PET-OMat-S+D3(BJ) (machine-learned potential) predicts that rhombohedral Zn2SSe (space group R3m, #160) has an average lattice thermal conductivity at 300 K of 17.25 W/(m K), a κ_lat ⊥ c at 300 K of 17.39 W/(m K), a κph ∥ c at 300 K of 16.97 W/(m K) and an orientation-averaged phonon thermal conductivity at 300 K for isotopically pure material of 18.08 W/(m K).
DFT-r2SCAN predicts that orthorhombic BaZnO2 (space group Cmcm, #63) (pressure: 15 GPa) has an average lattice thermal conductivity at 300 K of 9.717 W/(m K) and an orientation-averaged phonon thermal conductivity at 300 K for isotopically pure material of 9.841 W/(m K).
PET-OMat-S (machine-learned potential) gives calcite-type MgCO3 an average lattice thermal conductivity at 300 K of 14.49 W/(m K), a κ_lat ⊥ c at 300 K of 14.74 W/(m K), a κph ∥ c at 300 K of 13.98 W/(m K) and an orientation-averaged phonon thermal conductivity at 300 K for isotopically pure material of 14.82 W/(m K). Experiment gives it a thermal conductivity of 5.83 W/(m K) (magnesite, polycrystal, 298 K) and a thermal conductivity of 5.83 W/(m K) (magnesite).